formula, symmetry, system, method, remark, E_form (E_F at midgap) [eV]
RbI3, Pnma, "Se on I's site, site 4c at 0.13 0.25 0.54, in equilibrium with the phases into which the crystal would decompose", r²SCAN+rVV10 with HSE06 band edges, -, 0.75
γ-InSe, R3m, "N atom occupying a Se lattice site (N_Se), lattice site 3a (0 0 0.28), growth environment most favourable for its incorporation", r²SCAN+rVV10 with HSE06 band edges, -, 2.31
TmRbO₂, R-3m, "Ba atom occupying a Rb lattice site (Ba_Rb), under the most favorable growth conditions for the defect", r²SCAN with HSE06 band edges, further charges may be stable, 0.00
MgSO4, Pnma, "interstitial Mg, in the growth that favours it most", r²SCAN with HSE06 band edges, further charges may be stable, 2.66
MgCa₅Te₆, C2/m, "Mg vacancy defect (Vac_Mg), under the most favorable growth conditions for the defect", r²SCAN+rVV10 with HSE06 band edges, -, 0.27
tungstenite (WS₂), P6₃/mmc, "P atom occupying a S lattice site (P_S), under the most favorable growth conditions for the defect", r²SCAN+rVV10 with HSE06 band edges, -, 0.49
Rb₃Sb₂Br₉, P2₁/c, "Br vacancy defect (Vac_Br), 4e site (0.18, 0.7, 0.61), in equilibrium with the decomposition products of the host", r²SCAN+rVV10 with HSE06 band edges, -, 1.16
pseudowollastonite (CaSiO₃), C2/c, "H interstitial defect (Hᵢ), under the most favorable growth conditions for the defect", r²SCAN with HSE06 band edges, -, 1.08
Ba₃P₆O₆N₈, P-3, "Ba vacancy defect (Vac_Ba), lattice site 1a (0 0 0), host decomposition products as atomic reservoirs", r²SCAN with HSE06 band edges, further charges may be stable, 1.53
BaZnAsF, P4/nmm, "Ba vacancy, in the growth that favours it most", r²SCAN with HSE06 band edges, -, 1.62
BaLiAs, P-6m2, "Li antisite on the Ba site (Li_Ba), under the most favorable growth conditions for the defect", r²SCAN+rVV10 with HSE06 band edges, -, 1.60
SiS₂, P2₁/c, "Ti atom occupying a Si lattice site (Ti_Si), under the most favorable growth conditions for the defect", r²SCAN+rVV10 with HSE06 band edges, -, 0.96
Pb2O3, P21/c, "F on O's site, site 4e at 0.37 0.13 0.76, in equilibrium with the phases into which the crystal would decompose", r²SCAN with HSE06 band edges, further charges may be stable, 0.33
SnCu₂BaS₄, P3₁21, "Ba antisite on the Cu site (Ba_Cu), under the most favorable growth conditions for the defect", r²SCAN with HSE06 band edges, -, 2.01
Ba₂OSe, Pmn2₁, "Se vacancy defect (Vac_Se), under the most favorable growth conditions for the defect", r²SCAN+rVV10 with HSE06 band edges, further charges may be stable, -1.23
rocksalt RbH, Fm-3m, "Na atom occupying a Rb lattice site (Na_Rb), in equilibrium with the host's decomposition products", r²SCAN+rVV10 with HSE06 band edges, further charges may be stable, 0.41
BeCu₂SiSe₄, I-42m, "Be vacancy defect (Vac_Be), under the most favorable growth conditions for the defect", r²SCAN with HSE06 band edges, further charges may be stable, -0.04
Ca2Ge, Fm-3m, "interstitial Ca, in the growth that favours it most", r²SCAN with HSE06 band edges, further charges may be stable, -0.20
AlCuSeS, I2₁2₁2₁, "Se vacancy defect (Vac_Se), under the most favorable growth conditions for the defect", r²SCAN with HSE06 band edges, -, 2.32
C₁₀H₁₄N₈O₄S₂, P2₁/c, "N vacancy defect (Vac_N), 4e site (0.04, 0.16, 0.6), in equilibrium with the decomposition products of the host", r²SCAN+rVV10 with HSE06 band edges, further charges may be stable, 2.75
LiAlGe, F-43m, "N on Ge's site, in the growth that favours it most", r²SCAN with HSE06 band edges, -, 3.64
Ta₃LaO₉, C2/m, "native La interstitial (Laᵢ), under the most favorable growth conditions for the defect", r²SCAN with HSE06 band edges, "further charges may be stable; Its formation energy is below zero at every Fermi level, so either the crystal takes up this defect in bulk, or a competing phase that would limit it isn't listed", -6.47
ZrSr₂O₄, Pbam, "Sr vacancy defect (Vac_Sr), under the most favorable growth conditions for the defect", r²SCAN with HSE06 band edges, -, 0.74
BeGeP2, I-42d, "Ge on P's site, in the growth that favours it most", r²SCAN with HSE06 band edges, -, 1.13